First-principles data

r2SCAN+rVV10 gives a (1 0 5)-oriented scheelite-type HfGeO₄ surface an E_surf of 1.8 J/m2.
r2SCAN meta-GGA predicts that a (1 1 0)-oriented FeCo₃N₄ surface [No. 215] has an E_surf of 1.5 J/m2.